Simulation summary

Formula, Symmetry, Functional, out-of-plane (c-axis) ρλ product [10⁻¹⁶ Ω m²]
tetragonal Ag2P2Sr, "I4/mmm, no. 139", r²SCAN, 20.65